DFT results

orthorhombic Li2Ca7TlN2 (space group Cmmm) by r²SCAN → density of states at the Fermi level with spin-orbit coupling 0.52 per eV per atom
Ti$_4$Ta$_2$Mo (space group No. 2) by r²SCAN → density of states at the Fermi level with spin-orbit coupling 1.25 per eV per atom
Sr$_2$Ca$_5$Sn$_3$N$_2$ (space group No. 65) by r²SCAN → density of states at the Fermi level with spin-orbit coupling 0.09 per eV per atom
Y2HfNiCu2Al3 (space group Amm2) by r²SCAN → density of states at the Fermi level with spin-orbit coupling 0.67 per eV per atom, cohesive energy with SOC 4.65 eV/atom